Computed values

According to r²SCAN+SOC, conduction-band electrons in trigonal ScBiTeO6 (P-31c) has a (PF/τ)_max (300 K, abs(S) ≥ 100 μV/K) of 3.5 ×10¹⁰ W/(m K² s).